DFT results

formula; space group; method; optical dielectric constant (real part, 633 nm); ε″(633 nm)
Mn7Co; Im-3m, no. 229; r2SCAN; 5.2; 15
La6CuAg5; Cmmm, no. 65; r2SCAN; -3.2; 12
MgIr2Ga; P4/mmm, no. 123; r2SCAN; 2.1; 14
Er2Al3Si2; C2/m, no. 12; r2SCAN; 4.8; 29